Q: What does r2SCAN give for monoclinic TlGeSe$_{3}$ (Cc, monoclinic)?
A: The calculated least direct gap is 1.27 eV.

Q: What does r2SCAN+U+rVV10 give for rhombohedral Tl$_{2}$CdMnCl$_{6}$ (R-3, rhombohedral)?
A: The sizes of spin moments (with spin-orbit coupling, Mn) is 4.46 μB.

Q: What does BLYP give for monoclinic Mo$_{2}$WRu$_{3}$Ni$_{6}$ (C2/m, monoclinic) (remark: doubtful: it includes the strain energy of another functional's geometry)?
A: The formation energy is 0.01 eV/atom.

Q: What does r2SCAN give for monoclinic Ti$_{3}$CoZn (P2$_{1}$/m, monoclinic)?
A: The volume is 15.3 Å³/atom.